Calculated properties

r2SCAN gives KAgBi2S4 in Cmc21 a heat of formation of -0.6 eV/atom. HSE06 predicts that Ba₂TaIrSe₆ in Pnnm has a calculated Eg (direct) of 1.01 eV. r2SCAN, of the electrons alone predicts that KSn2SbTe4 in C2/m has a linear birefringence of 1.053 and a refr. index of 4.611. r2SCAN predicts that Th₂Ag in I4/mcm has a heat of formation of -0.1 eV/atom. r2SCAN predicts that La3Ag4Si4 in Immm has an atomic volume of 22 Å³ per atom. PBEsol+DMFT at 600 K, paramagnetic predicts that iron(IV) fluoride in P2₁/c (double counting: following, kelvin: 600) has a paramagnetic DMFT band gap of 1.2 eV, a largest long-lived local moment along one axis in paramagnetic DMFT of 3.9 μ_B and a largest single-axis instantaneous local moment from dynamical mean-field theory of 3.99 μ_B. SevenNet-l3i5 (machine-learned potential) gives B2 W₀.₅Mo₀.₅ an atomic volume of 16 Å³ per atom. r2SCAN+rVV10 predicts that Ca(BF₄)F in C2/c (remark: without LO-TO splitting) has a highest Γ-point phonon frequency of 1108 cm-1. r2SCAN+rVV10, for the best-conducting or the mean polarisation predicts that KScBrCl₂ in Cmcm has an interband onset energy (interband ε₂ = 1, best-conducting or average polarisation) of 0.40 eV and an energy of the lowest-lying plasmon mode for the most conducting or the mean polarization of 1.97 eV. PBE predicts that Sr₃BiBO₃ in P6₃/mmc has a net magnetization of 0.0 μB per atom. an optimally tuned hybrid (PBE-based) gives Ca₅(O₂)₄Cl₂ in C2 a calculated smallest vertical gap minus fundamental gap at the optimally tuned hybrid level of 0.02 eV, an optimally tuned short-range exact-exchange fraction of 38.4 % and a second central moment of the Wannier function used in the tuning procedure of 1.78 Å². PBE gives elemental mercury in P6/mmm a D(E) averaged from about 0.2 eV below to about 0.2 eV above EF of 0.145 states/eV per atom.